Computed values

Within rVV10, antimony telluride (Sb$_{2}$Te$_{3}$) [Pnma] is found to have a unit cell volume (Z = 4) of 700.8 Å³.
Within r²SCAN, perovskite MnVO3 [Pnma] is found to have a volume of the unit cell of 196.2 Å³ and a number of formula units Z of 4.
Cd6ZnHgSe8 [P1] was studied in Stillinger-Weber (force field), where its unit cell volume equals 433.4 Å³ and its number of formula units Z equals 1.
Ga$_{6}$N$_{2}$P$_{3}$As [P3m1] was studied in r²SCAN, where its cell volume equals 211.0 Å³ and its number of formula units Z equals 1.
Cr3Pd2 [I4/mmm] was studied in r²SCAN, where its volume of the unit cell (Z = 2) equals 128.6 Å³ and its volume per atom equals 12.86 Å³.
ordered Cs$_{1.5}$Na$_{1.5}$P [P3m1] was studied in HSE06, where its volume of the conventional unit cell (8 atoms) equals 309.1 Å³.
Within r²SCAN, GaMo$_{3}$O$_{6}$ [P$\bar{1}$] is found to have a unit cell volume (80 atoms) of 964.8 Å³.
Within PBE+D3(BJ), CaPbPI [Pmm2] is found to have a cell volume V (4 atoms) of 159.0 Å³.